Computed values

Ga$_{5}$ZnIr$_{6}$ (Immm) by r²SCAN -> unit cell volume (24 atoms) 329.8 Å³
Ga$_{2}$InYO$_{6}$ (P-3m1) by GGA-PBE -> unit-cell volume (Z = 1) 125.4 Å³
TiNiCuAl (F-43m) by BLYP -> unit cell volume 219.3 Å³, number of formula units Z 4, volume per atom 13.70 Å³
ordered NiGa$_{0.5}$Al$_{0.5}$ (P4/mmm) by r²SCAN -> volume of the unit cell 47.21 Å³, number of atoms in the cell 4